First-principles data

| Formula | Space group | Method | Result |
|---|---|---|---|
| Zn5Ag2Ir | I4/mmm | r²SCAN | electrons per atom (filled shells, Ir 5d) 8.6; band centre from the Fermi level (filled shells, Ir 5d) -2.77 eV; electrons per atom (filled shells, Ag 4d) 9.9; band centre from the Fermi level (filled shells, Ag 4d) -5.47 eV; electrons per atom (filled shells, Zn 3d) 10; band centre from the Fermi level (filled shells, Zn 3d) -7.82 eV |
| Mo3WS8 | P-6m2 | r²SCAN+rVV10 | electrons per atom (filled shells, W 5d) 4.9; electrons per atom (filled shells, Mo 4d) 5.1; band centre from the valence band top (filled shells, Mo 4d) -3.75 eV; electrons per atom (filled shells, S 3p) 4.3; band centre from the valence band top (filled shells, S 3p) -4.02 eV |
| EuAl2Ge | Pnma | r²SCAN | electrons per atom (filled shells, Ge 4s) 1.2; band centre from the Fermi level (filled shells, Ge 4s) -9.16 eV; electrons per atom (filled shells, Ge 4p) 2.9; band centre from the Fermi level (filled shells, Ge 4p) -3.28 eV |
| Ag3F4 | I-42d | r²SCAN | electrons per atom (filled shells, Ag 4d) 9.7; band centre from the valence band top (filled shells, Ag 4d) -1.68 eV; electrons per atom (filled shells, F 2p) 5.7; band centre from the valence band top (filled shells, F 2p) -3.83 eV |
| UMn2Na3Se6 | C2/m | r²SCAN | electrons per atom (filled shells, Mn 3d) 5.3; band centre from the valence band top (filled shells, Mn 3d) -3.16 eV; electrons per atom (filled shells, U 6d) 2.6; electrons per atom (filled shells, U 5f) 2.8; band centre from the valence band top (filled shells, U 5f) -1.34 eV; electrons per atom (filled shells, Se 4p) 4.8 |
| BiSn3Mg4Sr2 | P-4m2 | r²SCAN | electrons per atom (filled shells, Bi 6p) 4.2; band centre from the Fermi level (filled shells, Bi 6p) -3.04 eV |
| In3ScY2Se6 | C2/m | r²SCAN+rVV10 | electrons per atom (filled shells, Y 4d) 1.8; electrons per atom (filled shells, Sc 3d) 1.6; electrons per atom (filled shells, In 5s) 1.8; band centre from the valence band top (filled shells, In 5s) -3.93 eV; electrons per atom (filled shells, In 5p) 1.0; electrons per atom (filled shells, Se 4p) 4.7 |
| La2MnN4 | Pnma | r²SCAN | electrons per atom (filled shells, La 5d) 1.3; band centre from the Fermi level (filled shells, La 5d) -3.64 eV; electrons per atom (filled shells, La 4f) 0.2; band centre from the Fermi level (filled shells, La 4f) -2.60 eV; electrons per atom (filled shells, Mn 3d) 5.0; band centre from the Fermi level (filled shells, Mn 3d) -4.73 eV |
| IrRb2Cl2F4 | C2/m | r²SCAN | electrons per atom (filled shells, Rb 4p) 6.0; band centre from the valence band top (filled shells, Rb 4p) -9.49 eV; electrons per atom (filled shells, Ir 5d) 6.6; band centre from the valence band top (filled shells, Ir 5d) -3.19 eV; electrons per atom (filled shells, Cl 3p) 5.5; band centre from the valence band top (filled shells, Cl 3p) -2.56 eV |
| CaBa3F8 | I4/mmm | r²SCAN | electrons per atom (filled shells, Ba 5p) 5.9; band centre from the valence band top (filled shells, Ba 5p) -8.16 eV; electrons per atom (filled shells, F 2p) 5.8; band centre from the valence band top (filled shells, F 2p) -0.80 eV |
| Cr2SrCs3Br9 | P-3m1 | r²SCAN+U+rVV10 | electrons per atom (filled shells, Cs 5p) 6.0; band centre from the Fermi level (filled shells, Cs 5p) -8.54 eV; electrons per atom (filled shells, Cr 3d) 4.7; band centre from the Fermi level (filled shells, Cr 3d) -2.31 eV; electrons per atom (filled shells, Br 4p) 5.6; band centre from the Fermi level (filled shells, Br 4p) -3.31 eV |
| Ga11La3 | Immm | r²SCAN | electrons per atom (filled shells, Ga 4p) 1.9; band centre from the Fermi level (filled shells, Ga 4p) -3.52 eV |
| β-K2SO4-type Cs2SeO4 | - | r²SCAN | electrons per atom (filled shells, Cs 5p) 5.9; band centre from the valence band top (filled shells, Cs 5p) -5.91 eV; electrons per atom (filled shells, Se 4p) 1.4; band centre from the valence band top (filled shells, Se 4p) -4.57 eV; electrons per atom (filled shells, O 2p) 5.0; band centre from the valence band top (filled shells, O 2p) -1.55 eV |
| TaZr2ScO | P4/mmm | r²SCAN | electrons per atom (filled shells, Sc 3d) 1.7; band centre from the Fermi level (filled shells, Sc 3d) -1.95 eV; electrons per atom (filled shells, Zr 4d) 3.0; band centre from the Fermi level (filled shells, Zr 4d) -1.76 eV; electrons per atom (filled shells, Ta 5d) 4.0; band centre from the Fermi level (filled shells, Ta 5d) -1.25 eV |
| fluorite-type CoSi2 | Fm-3m | r²SCAN | electrons per atom (filled shells, Co 3d) 8.1; band centre from the Fermi level (filled shells, Co 3d) -2.24 eV; electrons per atom (filled shells, Si 3p) 2.8; band centre from the Fermi level (filled shells, Si 3p) -4.58 eV |
| Bi2CaF11 | Ibam | r²SCAN | electrons per atom (filled shells, Bi 6s) 1.2; band centre from the Fermi level (filled shells, Bi 6s) -9.27 eV; electrons per atom (filled shells, Bi 6p) 0.8; band centre from the Fermi level (filled shells, Bi 6p) -5.52 eV; electrons per atom (filled shells, F 2p) 5.6; band centre from the Fermi level (filled shells, F 2p) -3.50 eV |
| Cd2Tl2TeO6 | C2/m | r²SCAN | electrons per atom (filled shells, Tl 6s) 1.7; band centre from the valence band top (filled shells, Tl 6s) -3.66 eV; electrons per atom (filled shells, Tl 6p) 0.7; band centre from the valence band top (filled shells, Tl 6p) -3.42 eV; electrons per atom (filled shells, Cd 4d) 9.9; band centre from the valence band top (filled shells, Cd 4d) -6.90 eV |
| Al7MgBa2 | P-4m2 | r²SCAN | electrons per atom (filled shells, Ba 5p) 5.9; band centre from the Fermi level (filled shells, Ba 5p) -13.53 eV; electrons per atom (filled shells, Al 3p) 2.5; band centre from the Fermi level (filled shells, Al 3p) -2.58 eV |
| LaFeBC | P4/nmm | r²SCAN | electrons per atom (filled shells, B 2p) 2.6; band centre from the Fermi level (filled shells, B 2p) -4.00 eV; electrons per atom (filled shells, C 2p) 3.2; band centre from the Fermi level (filled shells, C 2p) -2.76 eV |
| Pd6LaSb4 | P-6m2 | r²SCAN | electrons per atom (filled shells, Sb 5s) 1.6; band centre from the Fermi level (filled shells, Sb 5s) -10.24 eV; electrons per atom (filled shells, Sb 5p) 3.4; band centre from the Fermi level (filled shells, Sb 5p) -4.06 eV |
| AuSc6P2Se3 | C2/m | r²SCAN | electrons per atom (filled shells, Sc 3d) 1.9; band centre from the Fermi level (filled shells, Sc 3d) -2.92 eV; electrons per atom (filled shells, Au 5d) 9.6; band centre from the Fermi level (filled shells, Au 5d) -5.41 eV; electrons per atom (filled shells, P 3p) 4.1; band centre from the Fermi level (filled shells, P 3p) -3.42 eV |
| AgPdYSi2 | I-4m2 | r²SCAN | electrons per atom (filled shells, Y 4d) 2.1; band centre from the Fermi level (filled shells, Y 4d) -2.62 eV; electrons per atom (filled shells, Pd 4d) 9.3; band centre from the Fermi level (filled shells, Pd 4d) -3.63 eV; electrons per atom (filled shells, Ag 4d) 9.7; band centre from the Fermi level (filled shells, Ag 4d) -5.85 eV |
| Ag3Pd12Sb | P4/mmm | r²SCAN | electrons per atom (filled shells, Pd 4d) 9.4; band centre from the Fermi level (filled shells, Pd 4d) -2.37 eV; electrons per atom (filled shells, Ag 4d) 9.8; band centre from the Fermi level (filled shells, Ag 4d) -4.23 eV; electrons per atom (filled shells, Sb 5s) 1.6; band centre from the Fermi level (filled shells, Sb 5s) -9.93 eV |
| TiInS2 | P3m1 | r²SCAN+rVV10 | electrons per atom (filled shells, In 5s) 1.4; band centre from the Fermi level (filled shells, In 5s) -4.41 eV; electrons per atom (filled shells, In 5p) 1.5; electrons per atom (filled shells, Ti 3d) 2.7; band centre from the Fermi level (filled shells, Ti 3d) -3.54 eV; electrons per atom (filled shells, S 3p) 4.6 |